## CaMg2As2 in P-3m1, holes
r²SCAN+SOC results
Seebeck coefficient at 300 K and a carrier concentration of 1e+18 cm⁻³: 405 μV K⁻¹
Seebeck coefficient at 300 K and a carrier concentration of 1e+19 cm⁻³: 220 μV K⁻¹
Seebeck coefficient at 300 K and a carrier concentration of 1e+20 cm⁻³: 96 μV K⁻¹
Seebeck coefficient at 300 K and a carrier concentration of 1e+21 cm⁻³: 41 μV K⁻¹

## SrPt4As6 in C2/c, holes
r²SCAN+SOC results
remark: The undoped crystal's own electrons and holes change the coefficient by 10 μV/K or more up to 10¹⁹ per cm³ at 600 K and up to 10²⁰ at 900 K, and the second set's often at heavier doping and lower temperature too. Those values, of which some even have their sign reversed, hang on the gap, and on giving electrons and holes the same relaxation time. r2SCAN usually makes a gap too narrow. HSE06 gives these bands a gap of 0.49 eV
Seebeck coefficient at 300 K and a carrier concentration of 1e+18 cm⁻³: 510 μV K⁻¹
Seebeck coefficient at 300 K and a carrier concentration of 1e+19 cm⁻³: 320 μV K⁻¹
Seebeck coefficient at 300 K and a carrier concentration of 1e+20 cm⁻³: 160 μV K⁻¹
Seebeck coefficient at 300 K and a carrier concentration of 1e+21 cm⁻³: 38 μV K⁻¹

## CaSnSeS in Pmm2, #25, conduction electrons
HSE06+SOC results
Seebeck coefficient at 300 K and a carrier concentration of 1e+18 cm⁻³: -237 μV K⁻¹
Seebeck coefficient at 300 K and a carrier concentration of 1e+19 cm⁻³: -92 μV K⁻¹
Seebeck coefficient at 300 K and a carrier concentration of 1e+20 cm⁻³: -52 μV K⁻¹

## Na$_3$MgHP$_2$O$_8$ in P-1, #2, conduction electrons
HSE06+SOC results
Seebeck coefficient at 300 K and a carrier concentration of 1e+18 cm⁻³: -400 μV K⁻¹
Seebeck coefficient at 300 K and a carrier concentration of 1e+19 cm⁻³: -210 μV K⁻¹
Seebeck coefficient at 300 K and a carrier concentration of 1e+20 cm⁻³: -67 μV K⁻¹

## C4H14F5N2Sc in Ibam, holes
r²SCAN+SOC results
remark: The holes are so heavy that they may hop rather than move in bands, which the calculation assumes
Seebeck coefficient at 300 K and a carrier concentration of 1e+18 cm⁻³: 752 μV K⁻¹
Seebeck coefficient at 300 K and a carrier concentration of 1e+19 cm⁻³: 554 μV K⁻¹
Seebeck coefficient at 300 K and a carrier concentration of 1e+20 cm⁻³: 356 μV K⁻¹
Seebeck coefficient at 300 K and a carrier concentration of 1e+21 cm⁻³: 167 μV K⁻¹

## K$_2$SiP$_2$ in Ibam, #72, conduction electrons
r²SCAN+SOC results
Seebeck coefficient at 300 K and a carrier concentration of 1e+18 cm⁻³: -530 μV K⁻¹
Seebeck coefficient at 300 K and a carrier concentration of 1e+19 cm⁻³: -333 μV K⁻¹
Seebeck coefficient at 300 K and a carrier concentration of 1e+20 cm⁻³: -152 μV K⁻¹
Seebeck coefficient at 300 K and a carrier concentration of 1e+21 cm⁻³: -49 μV K⁻¹

## CaAgP$_3$O$_9$ in P-1, #2, mobile holes (h⁺)
HSE06+SOC results
remark: The holes are so heavy that they may hop rather than move in bands, which the calculation assumes
Seebeck coefficient at 300 K and a carrier concentration of 1e+18 cm⁻³: 705 μV K⁻¹
Seebeck coefficient at 300 K and a carrier concentration of 1e+19 cm⁻³: 507 μV K⁻¹
Seebeck coefficient at 300 K and a carrier concentration of 1e+20 cm⁻³: 309 μV K⁻¹
Seebeck coefficient at 300 K and a carrier concentration of 1e+21 cm⁻³: 114 μV K⁻¹

## La3AuO6 in P2/m, holes
HSE06+SOC results
Seebeck coefficient at 300 K and a carrier concentration of 1e+18 cm⁻³: 667 μV K⁻¹
Seebeck coefficient at 300 K and a carrier concentration of 1e+19 cm⁻³: 470 μV K⁻¹
Seebeck coefficient at 300 K and a carrier concentration of 1e+20 cm⁻³: 276 μV K⁻¹
Seebeck coefficient at 300 K and a carrier concentration of 1e+21 cm⁻³: 104 μV K⁻¹

## Cu$_4$TiS$_4$ in I-42m, #121, mobile holes (h⁺)
HSE06+SOC results
Seebeck coefficient at 300 K and a carrier concentration of 1e+18 cm⁻³: 654 μV K⁻¹
Seebeck coefficient at 300 K and a carrier concentration of 1e+19 cm⁻³: 457 μV K⁻¹
Seebeck coefficient at 300 K and a carrier concentration of 1e+20 cm⁻³: 264 μV K⁻¹
Seebeck coefficient at 300 K and a carrier concentration of 1e+21 cm⁻³: 110 μV K⁻¹

## monoclinic Cs₂NaAsO₄ in P2₁/m, No. 11, hole-type charge carriers
HSE06+SOC results
remark: The holes are so heavy that they may hop rather than move in bands, which the calculation assumes
Seebeck coefficient at 300 K and a carrier concentration of 1e+18 cm⁻³: 762 μV K⁻¹
Seebeck coefficient at 300 K and a carrier concentration of 1e+19 cm⁻³: 563 μV K⁻¹
Seebeck coefficient at 300 K and a carrier concentration of 1e+20 cm⁻³: 366 μV K⁻¹
Seebeck coefficient at 300 K and a carrier concentration of 1e+21 cm⁻³: 180 μV K⁻¹

## CoPS in Pbca, #61, mobile holes (h⁺)
r²SCAN+SOC results
remark: The undoped crystal's own electrons and holes change the coefficient by 10 μV/K or more up to 10¹⁸ per cm³ at 900 K, and the second set's often at heavier doping and lower temperature too. Those values hang on the gap, and on giving electrons and holes the same relaxation time. r2SCAN usually makes a gap too narrow. HSE06 gives these bands a gap of 1.88 eV
Seebeck coefficient at 300 K and a carrier concentration of 1e+18 cm⁻³: 543 μV K⁻¹
Seebeck coefficient at 300 K and a carrier concentration of 1e+19 cm⁻³: 346 μV K⁻¹
Seebeck coefficient at 300 K and a carrier concentration of 1e+20 cm⁻³: 163 μV K⁻¹
Seebeck coefficient at 300 K and a carrier concentration of 1e+21 cm⁻³: 58 μV K⁻¹

## TaO(PO4) in Pnma, electrons
HSE06+SOC results
Seebeck coefficient at 300 K and a carrier concentration of 1e+18 cm⁻³: -632 μV K⁻¹
Seebeck coefficient at 300 K and a carrier concentration of 1e+19 cm⁻³: -435 μV K⁻¹
Seebeck coefficient at 300 K and a carrier concentration of 1e+20 cm⁻³: -249 μV K⁻¹
Seebeck coefficient at 300 K and a carrier concentration of 1e+21 cm⁻³: -77 μV K⁻¹

## DyPdSb in P6$_3$mc, #186, mobile holes (h⁺)
r²SCAN+SOC results
remark: The undoped crystal's own electrons and holes change the coefficient by 10 μV/K or more up to 10²⁰ per cm³ at 300 K, up to 10²⁰ at 600 K and up to 10²⁰ at 900 K, and the second set's often at heavier doping and lower temperature too. Those values, of which some even have their sign reversed, hang on the overlap, and on giving electrons and holes the same relaxation time. In the DFT code and without spin-orbit coupling, HSE06 gives these bands no gap
Seebeck coefficient at 300 K and a carrier concentration of 1e+18 cm⁻³: -14 μV K⁻¹
Seebeck coefficient at 300 K and a carrier concentration of 1e+19 cm⁻³: -13 μV K⁻¹
Seebeck coefficient at 300 K and a carrier concentration of 1e+20 cm⁻³: 5 μV K⁻¹

## YI3 in R-3, electrons
HSE06+SOC results
Seebeck coefficient at 300 K and a carrier concentration of 1e+18 cm⁻³: -702 μV K⁻¹
Seebeck coefficient at 300 K and a carrier concentration of 1e+19 cm⁻³: -503 μV K⁻¹
Seebeck coefficient at 300 K and a carrier concentration of 1e+20 cm⁻³: -305 μV K⁻¹
Seebeck coefficient at 300 K and a carrier concentration of 1e+21 cm⁻³: -112 μV K⁻¹

## AgCuS in Pnma, #62, conduction electrons
HSE06+SOC results
Seebeck coefficient at 300 K and a carrier concentration of 1e+18 cm⁻³: -441 μV K⁻¹
Seebeck coefficient at 300 K and a carrier concentration of 1e+19 cm⁻³: -247 μV K⁻¹
Seebeck coefficient at 300 K and a carrier concentration of 1e+20 cm⁻³: -96 μV K⁻¹
Seebeck coefficient at 300 K and a carrier concentration of 1e+21 cm⁻³: -66 μV K⁻¹

## CaMo$_2$O$_7$ in P2$_1$, #4, mobile holes (h⁺)
r²SCAN+SOC results
remark: The holes are so heavy that they may hop rather than move in bands, which the calculation assumes
Seebeck coefficient at 300 K and a carrier concentration of 1e+18 cm⁻³: 819 μV K⁻¹
Seebeck coefficient at 300 K and a carrier concentration of 1e+19 cm⁻³: 621 μV K⁻¹
Seebeck coefficient at 300 K and a carrier concentration of 1e+20 cm⁻³: 422 μV K⁻¹
Seebeck coefficient at 300 K and a carrier concentration of 1e+21 cm⁻³: 221 μV K⁻¹

## Tl$_2$Hg$_2$PdCl$_8$ in C2/m, #12, conduction electrons
r²SCAN+SOC results
Seebeck coefficient at 300 K and a carrier concentration of 1e+18 cm⁻³: -701 μV K⁻¹
Seebeck coefficient at 300 K and a carrier concentration of 1e+19 cm⁻³: -503 μV K⁻¹
Seebeck coefficient at 300 K and a carrier concentration of 1e+20 cm⁻³: -303 μV K⁻¹
Seebeck coefficient at 300 K and a carrier concentration of 1e+21 cm⁻³: -91 μV K⁻¹

## TiPdSi in Pnma, electrons
HSE06+SOC results
Seebeck coefficient at 300 K and a carrier concentration of 1e+18 cm⁻³: 30 μV K⁻¹
Seebeck coefficient at 300 K and a carrier concentration of 1e+19 cm⁻³: 28 μV K⁻¹
Seebeck coefficient at 300 K and a carrier concentration of 1e+20 cm⁻³: 14 μV K⁻¹
Seebeck coefficient at 300 K and a carrier concentration of 1e+21 cm⁻³: -28 μV K⁻¹

## Li$_2$O$_2$ in C2/m, #12, mobile holes (h⁺)
HSE06+SOC results
Seebeck coefficient at 300 K and a carrier concentration of 1e+18 cm⁻³: 679 μV K⁻¹
Seebeck coefficient at 300 K and a carrier concentration of 1e+19 cm⁻³: 481 μV K⁻¹
Seebeck coefficient at 300 K and a carrier concentration of 1e+20 cm⁻³: 287 μV K⁻¹
Seebeck coefficient at 300 K and a carrier concentration of 1e+21 cm⁻³: 130 μV K⁻¹

## Ba$_2$ZrTiN$_4$ in P4mm, #99, conduction electrons
r²SCAN+SOC results
remark: The undoped crystal's own electrons and holes change the coefficient by 10 μV/K or more up to 10¹⁸ per cm³ at 900 K, and the second set's often at heavier doping and lower temperature too. Those values hang on the gap, and on giving electrons and holes the same relaxation time. r2SCAN usually makes a gap too narrow. HSE06 gives these bands a gap of 1.86 eV
Seebeck coefficient at 300 K and a carrier concentration of 1e+18 cm⁻³: -463 μV K⁻¹
Seebeck coefficient at 300 K and a carrier concentration of 1e+19 cm⁻³: -265 μV K⁻¹
Seebeck coefficient at 300 K and a carrier concentration of 1e+20 cm⁻³: -79 μV K⁻¹

## ZnIr$_2$Se$_4$ in Fd-3m, #227, mobile holes (h⁺)
r²SCAN+SOC results
remark: The undoped crystal's own electrons and holes change the coefficient by 10 μV/K or more up to 10¹⁸ per cm³ at 600 K and up to 10¹⁹ at 900 K, and the second set's often at heavier doping and lower temperature too. Those values, of which some even have their sign reversed, hang on the gap, and on giving electrons and holes the same relaxation time. r2SCAN usually makes a gap too narrow. HSE06 gives these bands a gap of 1.59 eV
Seebeck coefficient at 300 K and a carrier concentration of 1e+18 cm⁻³: 724 μV K⁻¹
Seebeck coefficient at 300 K and a carrier concentration of 1e+19 cm⁻³: 526 μV K⁻¹
Seebeck coefficient at 300 K and a carrier concentration of 1e+20 cm⁻³: 331 μV K⁻¹
Seebeck coefficient at 300 K and a carrier concentration of 1e+21 cm⁻³: 148 μV K⁻¹

## NdZnAsO in P4/nmm, #129, conduction electrons
hybrid DFT (HSE06) results
Seebeck coefficient at 300 K and a carrier concentration of 1e+18 cm⁻³: -357 μV K⁻¹
Seebeck coefficient at 300 K and a carrier concentration of 1e+19 cm⁻³: -182 μV K⁻¹
Seebeck coefficient at 300 K and a carrier concentration of 1e+20 cm⁻³: -92 μV K⁻¹
Seebeck coefficient at 300 K and a carrier concentration of 1e+21 cm⁻³: -33 μV K⁻¹

## LiCaGaF$_6$ in P-31c, #163, conduction electrons
r²SCAN+SOC results
Seebeck coefficient at 300 K and a carrier concentration of 1e+18 cm⁻³: -430 μV K⁻¹
Seebeck coefficient at 300 K and a carrier concentration of 1e+19 cm⁻³: -236 μV K⁻¹
Seebeck coefficient at 300 K and a carrier concentration of 1e+20 cm⁻³: -79 μV K⁻¹

## SrAg2GeS4 in I222, holes
r²SCAN+SOC results
remark: The undoped crystal's own electrons and holes change the coefficient by 10 μV/K or more up to 10¹⁸ per cm³ at 900 K, and the second set's often at heavier doping and lower temperature too. Those values hang on the gap, and on giving electrons and holes the same relaxation time. r2SCAN usually makes a gap too narrow. HSE06 gives these bands a gap of 1.41 eV
Seebeck coefficient at 300 K and a carrier concentration of 1e+18 cm⁻³: 400 μV K⁻¹
Seebeck coefficient at 300 K and a carrier concentration of 1e+19 cm⁻³: 209 μV K⁻¹
Seebeck coefficient at 300 K and a carrier concentration of 1e+20 cm⁻³: 68 μV K⁻¹

## Al2AsP in I-42d, holes
r²SCAN+SOC results
Seebeck coefficient at 300 K and a carrier concentration of 1e+18 cm⁻³: 536 μV K⁻¹
Seebeck coefficient at 300 K and a carrier concentration of 1e+19 cm⁻³: 342 μV K⁻¹
Seebeck coefficient at 300 K and a carrier concentration of 1e+20 cm⁻³: 171 μV K⁻¹
Seebeck coefficient at 300 K and a carrier concentration of 1e+21 cm⁻³: 61 μV K⁻¹

## TbOCl in P4/nmm, #129, conduction electrons
hybrid DFT (HSE06) results
Seebeck coefficient at 300 K and a carrier concentration of 1e+18 cm⁻³: -406 μV K⁻¹
Seebeck coefficient at 300 K and a carrier concentration of 1e+19 cm⁻³: -214 μV K⁻¹
Seebeck coefficient at 300 K and a carrier concentration of 1e+20 cm⁻³: -70 μV K⁻¹
Seebeck coefficient at 300 K and a carrier concentration of 1e+21 cm⁻³: -60 μV K⁻¹

## Ba$_5$BiSbO$_2$ in P4/mmm, #123, conduction electrons
r²SCAN+SOC results
remark: The undoped crystal's own electrons and holes change the coefficient by 10 μV/K or more up to 10¹⁸ per cm³ at 600 K and up to 10¹⁹ at 900 K, and the second set's often at heavier doping and lower temperature too. Those values hang on the gap, and on giving electrons and holes the same relaxation time. r2SCAN usually makes a gap too narrow. HSE06 gives these bands a gap of 0.52 eV
Seebeck coefficient at 300 K and a carrier concentration of 1e+18 cm⁻³: -329 μV K⁻¹
Seebeck coefficient at 300 K and a carrier concentration of 1e+19 cm⁻³: -153 μV K⁻¹
Seebeck coefficient at 300 K and a carrier concentration of 1e+20 cm⁻³: -48 μV K⁻¹

## Sr$_2$Nb$_2$O$_7$ in C2/m, #12, mobile holes (h⁺)
HSE06+SOC results
Seebeck coefficient at 300 K and a carrier concentration of 1e+18 cm⁻³: 614 μV K⁻¹
Seebeck coefficient at 300 K and a carrier concentration of 1e+19 cm⁻³: 417 μV K⁻¹
Seebeck coefficient at 300 K and a carrier concentration of 1e+20 cm⁻³: 229 μV K⁻¹
Seebeck coefficient at 300 K and a carrier concentration of 1e+21 cm⁻³: 99 μV K⁻¹

## BaLa$_2$O$_4$ in Cmcm, #63, mobile holes (h⁺)
HSE06+SOC results
Seebeck coefficient at 300 K and a carrier concentration of 1e+18 cm⁻³: 727 μV K⁻¹
Seebeck coefficient at 300 K and a carrier concentration of 1e+19 cm⁻³: 529 μV K⁻¹
Seebeck coefficient at 300 K and a carrier concentration of 1e+20 cm⁻³: 332 μV K⁻¹
Seebeck coefficient at 300 K and a carrier concentration of 1e+21 cm⁻³: 145 μV K⁻¹

## Mg$_6$CdZnO$_8$ in P4/mmm, #123, conduction electrons
r²SCAN+SOC results
Seebeck coefficient at 300 K and a carrier concentration of 1e+18 cm⁻³: -338 μV K⁻¹
Seebeck coefficient at 300 K and a carrier concentration of 1e+19 cm⁻³: -156 μV K⁻¹
Seebeck coefficient at 300 K and a carrier concentration of 1e+20 cm⁻³: -43 μV K⁻¹

## Se2O5 in P21/c, holes
r²SCAN+SOC results
Seebeck coefficient at 300 K and a carrier concentration of 1e+18 cm⁻³: 644 μV K⁻¹
Seebeck coefficient at 300 K and a carrier concentration of 1e+19 cm⁻³: 446 μV K⁻¹
Seebeck coefficient at 300 K and a carrier concentration of 1e+20 cm⁻³: 252 μV K⁻¹
Seebeck coefficient at 300 K and a carrier concentration of 1e+21 cm⁻³: 86 μV K⁻¹

## CaGeSe$_2$ in Pm, #6, conduction electrons
r²SCAN+SOC results
remark: The undoped crystal's own electrons and holes change the coefficient by 10 μV/K or more up to 10¹⁸ per cm³ at 900 K, and the second set's often at heavier doping and lower temperature too. Those values hang on the gap, and on giving electrons and holes the same relaxation time. r2SCAN usually makes a gap too narrow. HSE06 gives these bands a gap of 1.05 eV
Seebeck coefficient at 300 K and a carrier concentration of 1e+18 cm⁻³: -372 μV K⁻¹
Seebeck coefficient at 300 K and a carrier concentration of 1e+19 cm⁻³: -188 μV K⁻¹
Seebeck coefficient at 300 K and a carrier concentration of 1e+20 cm⁻³: -68 μV K⁻¹